In4Ge2TeS (I-4); r2SCAN meta-GGA; unit cell volume 483.7 Å³; number of formula units Z 2
rhombohedral arsenic(III) oxide (R3m); rev-vdW-DF2 (remark: doubtful: it relaxed to a cell whose proportions differ from the given one's by over 8%); unit cell volume (hexagonal axes) 269.1 Å³; number of formula units Z 3
tetragonal CaZnAl6 (P4/mmm); vdW-DF-cx; conventional cell volume (8 atoms) 158.0 Å³; volume per atom 19.75 Å³
monoclinic TaO2(NO3) (P2_1/c); r2SCAN+rVV10; unit cell volume (28 atoms) 312.5 Å³
monoclinic W2GeSi3 (Cm); MACE-MPA-0 (machine-learned potential); volume of the conventional unit cell (12 atoms) 167.1 Å³
tetragonal NbSn2 (I4/mcm); DFT (PBEsol); unit cell volume 262.6 Å³; number of formula units Z 4
orthorhombic Au4InSb3 (Cmmm); r2SCAN+rVV10; unit cell volume 362.6 Å³; number of atoms in the cell 16; volume per atom 22.66 Å³
trigonal HgZn7Se8 (P3m1); PET-MAD-S 1.6 (machine-learned potential); cell volume 376.6 Å³; number of formula units Z 1
tetragonal TiNiCu (I4mm); EAM (force field) (remark: doubtful: it relaxed to a cell whose proportions differ from the given one's by over 8%); unit cell volume (Z = 2) 81.09 Å³
GaIn3P3As (Pm); r2SCAN meta-GGA; cell volume V 199.7 Å³; number of formula units Z 1; volume per atom 24.97 Å³
orthorhombic antimony trifluoride (Ama2); r2SCAN+rVV10; conventional cell volume (16 atoms) 248.3 Å³
orthorhombic Ag2CdSiS4 (Pmn2_1); r2SCANh; cell volume V (16 atoms) 355.8 Å³
monoclinic antimony(III) telluride (C2/m); r2SCAN+rVV10; cell volume V (Z = 4) 665.6 Å³
hexagonal LaNiBi (P6_3/mmc); r2SCAN meta-GGA; volume of the conventional unit cell 150.0 Å³; number of atoms in the cell 6
Sr4NiPtCu2P4 (Imm2); r2SCAN meta-GGA; unit-cell volume (Z = 2) 498.7 Å³
Ta2Co (I4/mcm); HSE06 hybrid DFT; unit cell volume (Z = 4) 182.9 Å³